DFT results

CHGNet 0.3.0 (machine-learned potential) run on cubic O6ReW (space group Fm-3m, cubic) finished: unit cell volume = 449.7 Å³, number of atoms in the cell = 32, volume per atom = 14.05 Å³
r2SCAN run on orthorhombic As2TaW (space group Imm2, orthorhombic) finished: conventional cell volume = 267.7 Å³, number of atoms in the cell = 16, volume per atom = 16.73 Å³